Simulation summary

[DFT-r2SCAN] carborundum in No. 58: density = 3.18 g/cm³, energy above competing phases = 41 meV/atom, cohesive energy = 6.40 eV/atom; vs measured: SiC (hexagonal, P63mc): density = 3.2 g/cm³ (300 K); SiC (phase not stated): cohesive energy = 1230 kJ/mol (298 K, enthalpy of atomization at 25 C)
[r2SCAN+rVV10] NaPrSeS in No. 123: density = 4.47 g/cm³
[DFT-r2SCAN] MgHfAuB3 in P-3m1: density = 10.07 g/cm³, energy above competing phases = 104 meV/atom, cohesive energy = 5.65 eV/atom, states at Fermi level = 0.11 per eV per atom
[r2SCAN+rVV10] As₃₅Se₅Te₆₀ glass (remark: a learned potential made the glass): density = 5.33 g/cm³
[r2SCAN+rVV10] TiO₂-WO₃-Nb₂O₅-ZnO glass (26.5 mol% WO₃, 17.7 mol% ZnO and 10.5 mol% Nb₂O₅, balance TiO₂) (remark: a learned potential made the glass): density = 5.008 g/cm³, Young's modulus = 73.661 GPa, mean coordination of the cations = 5.189, mean bond length = 1.916 Å, formation energy = -2.705 eV/atom
[r2SCAN+D4] TiNbSe₄ in No. 10: density = 5.66 g/cm³, energy above competing phases = 29 meV/atom, states at Fermi level = 0.42 per eV per atom
[r2SCAN+rVV10] B3 aluminium phosphide, no spin: density = 2.35 g/cm³, cohesive energy = 4.37 eV/atom; vs measured: AlP (F-43m): cohesive energy = 4.26 eV per atom (bulk 3D crystal); AlP (cubic, F-43m): density = 2.4 g/cm³ (300 K)
[r2SCAN+rVV10] Ge₃₀Se₁₃Te₅₇ glass (remark: a learned potential made the glass): density = 5.227 g/cm³, Young's modulus = 20.528 GPa, mean coordination = 2.640, mean bond length = 2.624 Å, formation energy = 0.016 eV/atom
[r2SCAN+rVV10] Hf₀.₆₁Ba₀.₃₉OxNy glass (N/(N+O) = 0.44) (remark: a learned potential made the glass): density = 7.59 g/cm³
[DFT-PBEsol] PdZrTe in No. 129: density = 8.69 g/cm³, energy above competing phases = 154 meV/atom, states at Fermi level = 0.37 per eV per atom
[DFT-r2SCAN] TaRh₃Pt₄ in No. 123, no spin: density = 17.64 g/cm³, cohesive energy = 6.11 eV/atom, states at Fermi level = 1.054 per eV per atom
[r2SCAN+U+rVV10] TaVI₆ in No. 84: density = 5.56 g/cm³
[DFT-HSE06] CoSbS in Pca21: density = 7.161 g/cm³, mean distance to the nearest neighbour = 2.356 Å, lattice constant a = 5.826 Å, lattice constant b = 5.812 Å, lattice constant c = 5.828 Å, mean distance from Sb to its 4 nearest neighbours = 2.510 Å; vs measured: density = 7.02 g/cm³ (willyamite)
[r2SCAN+U] NiO in Fm-3m: density = 6.78 g/cm³, energy above competing phases = -93 meV/atom; vs measured: density = 6.898 g/cm³ (bunsenite, 298 K)
[DFT-r2SCAN] barium zirconium trisulfide in No. 12: density = 4.122 g/cm³, mean distance to the nearest neighbour = 2.683 Å, lattice constant a = 12.07 Å, lattice constant b = 6.921 Å, lattice constant c = 6.383 Å, β of the conventional cell = 101.1 °
[DFT-r2SCAN] Y₃PS₃ in No. 161: density = 4.44 g/cm³, cohesive energy = 5.71 eV/atom
[DFT-r2SCAN] Ni2FeGa in Fm-3m: density = 8.68 g/cm³
[DFT-r2SCAN] TlGa₃Al₂P₆ in No. 156: density = 4.219 g/cm³, mean distance to the nearest neighbour = 2.384 Å, lattice constant a = 3.910 Å, lattice constant c = 19.43 Å, mean distance from the Tl site to its 4 nearest neighbours = 2.533 Å
[DFT-r2SCAN] Ba3SrI8 in I4/mmm: density = 4.47 g/cm³, energy above competing phases = 24 meV/atom, cohesive energy = 3.53 eV/atom
[DFT-r2SCAN] Sc₂NbCo₅B₂ in No. 127: density = 7.07 g/cm³
[r2SCAN+D4] Th₂C in No. 166: density = 10.72 g/cm³
[DFT-r2SCAN] BeSc₂GaZrN₅ in No. 156: density = 4.95 g/cm³, energy above competing phases = 72 meV/atom, cohesive energy = 5.99 eV/atom
[DFT-PBEsol] YbNiIn₂ in No. 63: density = 9.46 g/cm³, states at Fermi level = 1.00 per eV per atom
[r2SCAN+rVV10] LaNbSe₄ in No. 2: density = 5.81 g/cm³, energy above competing phases = 139 meV/atom, cohesive energy = 5.02 eV/atom
[r2SCAN+rVV10] Sr₂Au₂Bi in No. 127: density = 9.24 g/cm³, energy above competing phases = 79 meV/atom, cohesive energy = 3.61 eV/atom, states at Fermi level = 0.42 per eV per atom
[DFT-r2SCAN] iridium(VI) oxide in No. 204: density = 8.67 g/cm³, cohesive energy = 4.44 eV/atom, states at Fermi level = 0.502 per eV per atom
[DFT-PBEsol] ZnAl₅ in No. 194: density = 3.49 g/cm³, energy above competing phases = 12 meV/atom, states at Fermi level = 0.36 per eV per atom
[DFT-r2SCAN] TiIr₂ in No. 71: density = 16.33 g/cm³, energy above competing phases = 303 meV/atom, cohesive energy = 6.86 eV/atom, states at Fermi level = 1.20 per eV per atom
[DFT-r2SCAN] Nd₄Hg₃ in No. 148: density = 9.82 g/cm³, energy above competing phases = 48 meV/atom, states at Fermi level = 1.07 per eV per atom
[DFT-r2SCAN] SrAgMgF₆ in No. 102: density = 4.19 g/cm³
[DFT-r2SCAN] Y₂PdAu₃Ge₄ in No. 115: density = 9.90 g/cm³
[DFT-r2SCAN] Lu₁₆V₁₅O₆₀(AsO₄) in No. 119: density = 6.33 g/cm³, energy above competing phases = 0 meV/atom, cohesive energy = 6.58 eV/atom